DFT results

SevenNet-0 (machine-learned potential) run on IrRu (#12) finished: unit cell volume (Z = 4) = 113.8 Å³
r²SCAN run on MgCuAl4 (#63) finished: unit cell volume = 401.0 Å³, number of atoms in the cell = 24, volume per atom = 16.71 Å³
r²SCAN run on ZnB6N6 (#157) finished: unit cell volume (Z = 4) = 800.8 Å³
r2SCAN+U run on NaV2O4 (#25) finished: unit cell volume = 165.9 Å³, number of atoms in the cell = 14
r²SCAN run on Rb2SeBr4 (#139) finished: unit cell volume (Z = 2) = 538.6 Å³
GGA-PBE run on ZrTiSi4 (C2/m) finished: unit cell volume = 376.1 Å³, number of atoms in the cell = 24
PET-OMAD-S (machine-learned potential) run on RbRhS2 (R3m) finished: unit cell volume (hexagonal axes) = 246.2 Å³, number of atoms in the cell = 12, volume per atom = 20.52 Å³
r²SCAN run on K3VO4·3H2O (#146) finished: unit cell volume (hexagonal axes) = 701.8 Å³, number of formula units Z = 3
GGA-PBEsol run on LaY2N3 (P-3m1) finished: unit cell volume = 93.00 Å³, number of formula units Z = 1, volume per atom = 15.50 Å³
SevenNet-0 (machine-learned potential) run on Cd2HgTe3 (Cc) finished: unit cell volume = 878.8 Å³, number of atoms in the cell = 24
GGA-PBEsol run on Ge3As4 (P63/m) finished: unit cell volume (14 atoms) = 367.8 Å³, volume per atom = 26.27 Å³
r²SCAN run on BaPtGaSn2 (I4mm) finished: unit cell volume = 252.4 Å³, number of atoms in the cell = 10